| crystal | symmetry | method | result | lab value |
|---|---|---|---|---|
| Li₃Pa₂USe₆ | C2/m, #12 | DFT-r2SCAN | energy above the convex hull 29 meV atom⁻¹; cohesion energy 4.70 eV/atom; N(E$_{F}$) 0.38 per eV per atom; bare electronic specific heat coefficient γ 10.8 mJ/(mol K²); mass per unit volume 6.96 g/cm^3; spin-orbit-corrected formation energy per atom -1.516 eV/atom | - |
| WNi9Ge2 | P4/mmm | DFT-r2SCAN | energy above the convex hull 37 meV atom⁻¹; cohesion energy 4.95 eV/atom; N(E$_{F}$) 0.80 per eV per atom; bare electronic specific heat coefficient γ 22.7 mJ/(mol K²); mass per unit volume 10.54 g/cm^3; spin-orbit-corrected formation energy per atom -0.148 eV/atom | - |
| Ag$_{2}$SbSe$_{3}$ | Cmc2$_{1}$ | r²SCAN+rVV10 | energy above the convex hull 123 meV atom⁻¹; cohesion energy 2.94 eV/atom; N(E$_{F}$) 0.63 per eV per atom; bare electronic specific heat coefficient γ 8.82 mJ/(mol K²); mass per unit volume 5.63 g/cm^3; spin-orbit-corrected formation energy per atom -0.065 eV/atom | - |
| Mn$_{2}$Rh$_{5}$InB$_{2}$ | P4/mbm | DFT-r2SCAN | energy above the convex hull 0.0 meV atom⁻¹; cohesion energy 5.35 eV/atom; N(E$_{F}$) 0.30 per eV per atom; bare electronic specific heat coefficient γ 7.1 mJ/(mol K²); mass per unit volume 9.52 g/cm^3 | - |
| Pd$_{6}$AuSb | P$\bar{6}$m2 | DFT-r2SCAN | energy above the convex hull 11 meV atom⁻¹; cohesion energy 4.07 eV/atom; N(E$_{F}$) 0.48 per eV per atom; bare electronic specific heat coefficient γ 9.04 mJ/(mol K²); mass per unit volume 12.53 g/cm^3; spin-orbit-corrected formation energy per atom -0.252 eV/atom | - |
| Ti$_{2}$NiAs | P2$_{1}$/m | DFT-r2SCAN | energy above the convex hull 71 meV atom⁻¹; cohesion energy 4.97 eV/atom; N(E$_{F}$) 0.67 per eV per atom; bare electronic specific heat coefficient γ 6.36 mJ/(mol K²); mass per unit volume 6.42 g/cm^3 | - |
| HfTiMnCo | F$\bar{4}$3m | DFT-r2SCAN | energy above the convex hull 85 meV atom⁻¹; cohesion energy 4.95 eV/atom; N(E$_{F}$) 0.33 per eV per atom; bare electronic specific heat coefficient γ 3.12 mJ/(mol K²); mass per unit volume 9.90 g/cm^3; spin-orbit-corrected formation energy per atom -0.207 eV/atom | - |
| YRh$_{2}$B$_{2}$ | I4/mmm | DFT-r2SCAN | energy above the convex hull 39 meV atom⁻¹; cohesion energy 6.22 eV/atom; N(E$_{F}$) 0.25 per eV per atom; bare electronic specific heat coefficient γ 2.95 mJ/(mol K²); mass per unit volume 7.65 g/cm^3 | - |
| Hf$_{6}$MnIr$_{5}$ | Immm | DFT-r2SCAN | energy above the convex hull 85 meV atom⁻¹; cohesion energy 7.25 eV/atom; N(E$_{F}$) 0.68 per eV per atom; bare electronic specific heat coefficient γ 19.3 mJ/(mol K²); mass per unit volume 16.78 g/cm^3; spin-orbit-corrected formation energy per atom -0.835 eV/atom | - |
| Ni$_{2}$AlSi | P2$_{1}$ | DFT-r2SCAN | energy above the convex hull 12 meV atom⁻¹; cohesion energy 4.96 eV/atom; N(E$_{F}$) 0.36 per eV per atom; bare electronic specific heat coefficient γ 3.36 mJ/(mol K²); mass per unit volume 6.25 g/cm^3 | - |
| La$_{2}$ReOs$_{2}$B$_{5}$ | C2 | DFT-r2SCAN | energy above the convex hull 0.0 meV atom⁻¹; cohesion energy 6.79 eV/atom; N(E$_{F}$) 0.19 per eV per atom; bare electronic specific heat coefficient γ 4.6 mJ/(mol K²); mass per unit volume 10.14 g/cm^3; spin-orbit-corrected formation energy per atom -0.519 eV/atom | - |
| Ag$_{6}$GaAl$_{5}$ | C2/m | DFT-r2SCAN | energy above the convex hull 41 meV atom⁻¹; cohesion energy 3.17 eV/atom; N(E$_{F}$) 0.29 per eV per atom; bare electronic specific heat coefficient γ 8.2 mJ/(mol K²); mass per unit volume 7.14 g/cm^3 | - |
| PdAl$_{4}$Ge | I4$_{1}$/amd | DFT-r2SCAN | energy above the convex hull 3 meV atom⁻¹; cohesion energy 4.06 eV/atom; N(E$_{F}$) 0.21 per eV per atom; bare electronic specific heat coefficient γ 3.00 mJ/(mol K²); mass per unit volume 4.46 g/cm^3 | - |
| Ba$_{2}$IrAgZn$_{6}$ | Fm$\bar{3}$m | DFT-r2SCAN | energy above the convex hull 94 meV atom⁻¹; cohesion energy 2.52 eV/atom; N(E$_{F}$) 0.34 per eV per atom; bare electronic specific heat coefficient γ 8.1 mJ/(mol K²); mass per unit volume 6.76 g/cm^3; spin-orbit-corrected formation energy per atom -0.231 eV/atom | - |
| Cu$_{5}$Au$_{6}$Ga | P2/m | DFT-r2SCAN | energy above the convex hull 13 meV atom⁻¹; cohesion energy 3.64 eV/atom; N(E$_{F}$) 0.28 per eV per atom; bare electronic specific heat coefficient γ 8.0 mJ/(mol K²); mass per unit volume 14.67 g/cm^3; spin-orbit-corrected formation energy per atom -0.080 eV/atom | - |
| Sc$_{3}$Ir$_{4}$Zn | R$\bar{3}$m | DFT-r2SCAN | energy above the convex hull 14 meV atom⁻¹; cohesion energy 6.16 eV/atom; N(E$_{F}$) 0.36 per eV per atom; bare electronic specific heat coefficient γ 6.80 mJ/(mol K²); mass per unit volume 12.76 g/cm^3; spin-orbit-corrected formation energy per atom -0.880 eV/atom | - |
| Zr2NiRh | P21/m | DFT-r2SCAN | energy above the convex hull 12 meV atom⁻¹; cohesion energy 6.02 eV/atom; N(E$_{F}$) 0.76 per eV per atom; bare electronic specific heat coefficient γ 7.12 mJ/(mol K²); mass per unit volume 8.23 g/cm^3 | - |
| Nb$_{2}$WMo$_{2}$ | Cmcm | DFT-r2SCAN | energy above the convex hull 23 meV atom⁻¹; cohesion energy 6.51 eV/atom; N(E$_{F}$) 0.52 per eV per atom; bare electronic specific heat coefficient γ 6.05 mJ/(mol K²); mass per unit volume 11.28 g/cm^3; spin-orbit-corrected formation energy per atom -0.090 eV/atom | - |
| HfV$_{2}$Se$_{6}$ | C2/m | r²SCAN+rVV10 | energy above the convex hull 50 meV atom⁻¹; cohesion energy 4.68 eV/atom; N(E$_{F}$) 0.27 per eV per atom; bare electronic specific heat coefficient γ 5.85 mJ/(mol K²); mass per unit volume 6.15 g/cm^3; spin-orbit-corrected formation energy per atom -1.041 eV/atom | - |
| Y$_{2}$Cu$_{4}$Ga$_{3}$Ge | P$\bar{4}$m2 | DFT-r2SCAN | energy above the convex hull 52 meV atom⁻¹; cohesion energy 4.10 eV/atom; N(E$_{F}$) 0.40 per eV per atom; bare electronic specific heat coefficient γ 9.4 mJ/(mol K²); mass per unit volume 7.06 g/cm^3 | - |
| LaSc$_{3}$ | P$\bar{6}$m2 | DFT-r2SCAN | energy above the convex hull 87 meV atom⁻¹; cohesion energy 3.92 eV/atom; N(E$_{F}$) 1.07 per eV per atom; bare electronic specific heat coefficient γ 10.08 mJ/(mol K²); mass per unit volume 4.09 g/cm^3 | - |
| ZrCoNiGa | F$\bar{4}$3m | DFT-r2SCAN | energy above the convex hull 19 meV atom⁻¹; cohesion energy 4.98 eV/atom; N(E$_{F}$) 0.18 per eV per atom; bare electronic specific heat coefficient γ 1.64 mJ/(mol K²); mass per unit volume 8.22 g/cm^3 | - |
| BaIr2Si2 | Fddd | DFT-r2SCAN | energy above the convex hull 69 meV atom⁻¹; cohesion energy 6.01 eV/atom; N(E$_{F}$) 0.52 per eV per atom; bare electronic specific heat coefficient γ 6.10 mJ/(mol K²); mass per unit volume 9.37 g/cm^3; spin-orbit-corrected formation energy per atom -0.873 eV/atom | - |
| Ta14NbW | Cmmm | DFT-r2SCAN | energy above the convex hull 11 meV atom⁻¹; cohesion energy 7.87 eV/atom; N(E$_{F}$) 1.13 per eV per atom; bare electronic specific heat coefficient γ 42.7 mJ/(mol K²); mass per unit volume 16.31 g/cm^3; spin-orbit-corrected formation energy per atom -0.012 eV/atom | - |
| V2RuGe | P21/m | DFT-r2SCAN | energy above the convex hull 84 meV atom⁻¹; cohesion energy 5.25 eV/atom; N(E$_{F}$) 0.67 per eV per atom; bare electronic specific heat coefficient γ 6.36 mJ/(mol K²); mass per unit volume 8.60 g/cm^3 | - |
| Ba$_{2}$ScPt$_{7}$As$_{3}$ | I$\bar{4}$m2 | DFT-r2SCAN | energy above the convex hull 31 meV atom⁻¹; cohesion energy 5.29 eV/atom; N(E$_{F}$) 0.38 per eV per atom; bare electronic specific heat coefficient γ 11.7 mJ/(mol K²); mass per unit volume 12.3 g/cm^3; spin-orbit-corrected formation energy per atom -0.912 eV/atom | - |
| LaZrIr$_{2}$Zn | I$\bar{4}$m2 | DFT-r2SCAN | energy above the convex hull 56 meV atom⁻¹; cohesion energy 5.82 eV/atom; N(E$_{F}$) 0.49 per eV per atom; bare electronic specific heat coefficient γ 5.80 mJ/(mol K²); mass per unit volume 11.01 g/cm^3; spin-orbit-corrected formation energy per atom -0.736 eV/atom | - |
| CuCr$_{4}$TiSe$_{8}$ | F$\bar{4}$3m | DFT-r2SCAN | energy above the convex hull 33 meV atom⁻¹; cohesion energy 3.89 eV/atom; N(E$_{F}$) 0.40 per eV per atom; bare electronic specific heat coefficient γ 13.2 mJ/(mol K²); mass per unit volume 5.38 g/cm^3 | - |
| Hf$_{2}$SnC MAX phase | P6$_{3}$/mmc | DFT-r2SCAN | energy above the convex hull 0.0 meV atom⁻¹; cohesion energy 6.73 eV/atom; N(E$_{F}$) 0.37 per eV per atom; bare electronic specific heat coefficient γ 3.52 mJ/(mol K²); mass per unit volume 11.69 g/cm^3; spin-orbit-corrected formation energy per atom -0.834 eV/atom | density = 11.8 g/cm³ (theoretical density from lattice parameters) |
| Sr$_{3}$LaSe$_{4}$ | Cmmm | r²SCAN+rVV10 | energy above the convex hull 38 meV atom⁻¹; cohesion energy 4.93 eV/atom; N(E$_{F}$) 0.27 per eV per atom; bare electronic specific heat coefficient γ 5.20 mJ/(mol K²); mass per unit volume 5.04 g/cm^3 | - |
| MoRu$_{3}$Al$_{2}$ | P4/mmm | DFT-r2SCAN | energy above the convex hull 55 meV atom⁻¹; cohesion energy 5.80 eV/atom; N(E$_{F}$) 0.63 per eV per atom; bare electronic specific heat coefficient γ 8.94 mJ/(mol K²); mass per unit volume 9.12 g/cm^3 | - |
| La$_{2}$Cu$_{3}$Zn | Fmmm | DFT-r2SCAN | energy above the convex hull 14 meV atom⁻¹; cohesion energy 3.73 eV/atom; N(E$_{F}$) 0.60 per eV per atom; bare electronic specific heat coefficient γ 8.52 mJ/(mol K²); mass per unit volume 6.97 g/cm^3 | - |